Calculated properties

According to r²SCAN+U, Fr2SrV4O12 (P4/mmm) has a nearest neighbours (V–O) of 1.64 Å, a nearest neighbours (Sr–O) of 2.64 Å and a nearest neighbours (Fr–O) of 3.24 Å.
At the r²SCAN level, SrYGaTe4 (Pnma) shows a volume of 36.9 Å³/atom.
At the PBEsol level, NaLi3ZrSe2S2 (Cmm2) shows a bulk modulus of 21 GPa.
According to r²SCAN, NiTaNb2W4 (C2/m) (-2% biaxial strain in the (001) plane) has a volume of 15.7 Å³/atom.
At the r²SCAN with HSE06 band edges level, a hydrogen atom occupying a carbon lattice site (H_C) in 3C-SiC (F-43m) (remark: further charges may be stable) shows an emission width at 300 K (electron capture at charge +3) of 0.47 eV.
According to r²SCAN+rVV10, cubic MgAl2O4(110) on top of perovskite CaSnO3(001) has a work of separation of 2.69 J/m², a shortest distance across of 1.79 Å and an interface dipole of 0.398 eV.
At the r²SCAN level, Ta5NbRu4 (C2/m) shows an interband ε2 (3 eV) of 25 and an interband ε2 (5 eV) of 15.
According to r²SCAN, BiU3N4 (P4/mmm) has a field gradient Vzz (Bi) of -39.9 ×10²¹ V/m², a field gradient's asymmetry (Bi) of 0.00, a quadrupole coupling size (Bi) of 407 MHz, a highest NQR line (Bi) of 67.8 MHz, a field gradient Vzz (N) of -0.88 ×10²¹ V/m² and a field gradient's asymmetry (N) of 0.45.
According to r²SCAN, Cu2Au6Zn (C2/m) has a states at Fermi level with spin-orbit coupling of 0.25 per eV per atom.
According to r²SCAN+rVV10, Fm-3m Ac(110) on P-4m2 Ga2AsP(100) [zincblende (110)], fit 4 (remark: this method failed a lab check: work of separation) has a work of separation of 2.00 J/m².
According to r²SCAN+rVV10 shifted to the HSE06 gap, BiO(IO3) (Pca2_1) has a refractive index at 589 nm (along a) of 2.40, a refractive index at 589 nm (along b) of 2.30 and a refractive index at 589 nm (along c) of 2.39.
According to r²SCAN+rVV10, PuICl2 (Cmcm) has a site moments (Pu) of 4.80 μB and a site moments (I) of -0.04 μB.